DFT results

HSE06 predicts that BaCu3S3 [Pm-3n] has a magnetic moment of 0.00 μB/formula unit.
r²SCAN+rVV10 gives In3NbTe4 [I-43m] a total magnetic moment per formula unit of 0.00 μB.
BEEF-vdW predicts that RhCo3Ag3Au [P-4m2, No. 115] (remark: another spin order may be lower) has a magnetic moment of 6.07 μB/formula unit.
revPBE+D3 gives Sc5Ga3 [P63/mcm] a magnetic moment of 0.00 μB/formula unit.
revPBE predicts that L12 ScRh3 has a net magnetic moment of 0.00 μB/formula unit.
r²SCAN gives CaBi2SiO6 [P1] a magnetic moment per formula unit of 0.00 μB.
r²SCAN+rVV10 predicts that Ba2HfP2S [P-3m1, No. 164] has a net moment of 0.00 μB per formula unit.
r²SCAN gives Na2OsVO6 [P2_1/c, No. 14] a magnetic moment of 0.00 μB per formula unit.
r²SCAN+U gives sodium barium orthovanadate [P2_1/c, No. 14] a net moment of 0.00 μB per formula unit.
LDA predicts that CeRuFe [Imma, No. 74] (remark: another spin order may be lower) has a net moment per formula unit of 1.49 μB.
PBE gives FeCoB2 [P2_1/m, No. 11] (remark: other calculations of this phase find no net moment) a net moment of 1.06 μB per formula unit.
SCAN+rVV10 predicts that bismuth chromite [R-3c, No. 167] (remark: not the ground state) has a total spin moment per formula unit of 3.0 μB.
PBEsol gives HfFe4Pd [F-43m] a magnetic moment of 7.87 μB/formula unit.
r²SCAN gives MgFe3Ni3P4 [P-6m2, No. 187] a net moment per formula unit of 0.00 μB.
r²SCAN+rVV10 gives TaNi5 [C2/m, No. 12] a magnetic moment of 0.00 μB per formula unit.
r²SCAN gives Zr2BN [Cmcm, No. 63] a net moment of 0.00 μB/formula unit.
r²SCAN predicts that YAgGe [P63mc] has a total magnetic moment per formula unit of 0.00 μB.
r²SCAN+rVV10 gives Ca7AgCu6O12Cl4 [Amm2, No. 38] a total magnetic moment of 0.62 μB/formula unit.
r²SCAN+rVV10 predicts that Au3NbTe4 [P-43m, No. 215] has a total spin moment of 0.00 μB per formula unit.
r²SCAN+D3(BJ)-ATM predicts that CuTa2O6 [Imm2] (remark: other calculations of this phase find no net moment) has a net magnetic moment of 1.00 μB per formula unit.
PBEsol gives NbVO4 [Cmmm, No. 65] (remark: other calculations of this phase find no net moment) a total spin moment of 1.8 μB/formula unit.
v2-sregTM gives V2TiMoS8 [Pmm2, No. 25] (remark: another spin order may be lower) a net magnetic moment of 1.13 μB per formula unit.
LDA predicts that MnSe2 [Pa-3] (remark: not the ground state) has a magnetic moment of 1.03 μB per formula unit.
r²SCAN+rVV10 predicts that In4Bi3Sb [P4mm] has a total spin moment per formula unit of 0.00 μB.